First-principles data

[r2SCAN] W₂V₅Ti (I4/mmm): magnitude of ms(Ti) with SOC = 0.60 Bohr magnetons, net spin magnetic moment including spin–orbit interaction = 2.74 μB per formula unit
[r2SCAN] YNiIrSi2 (I-4m2): magnitude of ms(Ni) with SOC = 0.40 Bohr magnetons
[r²SCAN+rVV10] MnCd₄Te₄Se (I4̄): magnitude of ms(Mn) with SOC = 4.36 Bohr magnetons
[r2SCAN] NpLi₃S₃ (R3̄): magnitude of ms(Np) with SOC = 3.52 Bohr magnetons
[r2SCAN] IrMnZr₂ (P4/mmm): magnitude of ms(Zr) with SOC = 0.42 Bohr magnetons, magnitude of ms(Mn) with SOC = 3.46 Bohr magnetons
[r²SCAN+rVV10] TiVTe4 (C2/m): magnitude of ms(V) with SOC = 1.70 Bohr magnetons
[r²SCAN+U] HfIn₂MnO₆ (R3): magnitude of ms(Mn) with SOC = 4.21 Bohr magnetons
[r2SCAN] CoFe₃Hf₂ (R3̄m): magnitude of ms(Hf) with SOC = 0.47 Bohr magnetons, magnitude of ms(Fe) with SOC = 2.50 Bohr magnetons, magnitude of ms(Co) with SOC = 1.65 Bohr magnetons, net spin magnetic moment including spin–orbit interaction = 7.04 μB per formula unit